Simulation summary

| formula | symmetry | functional | n (r²SCAN) | r²SCAN-calculated refractive index anisotropy Δn |
|---|---|---|---|---|
| cubic CsInF3 | Fm-3m, cubic | r2SCAN, on the structure from r2SCAN+rVV10, of the electrons alone | 1.683 | 0.000 |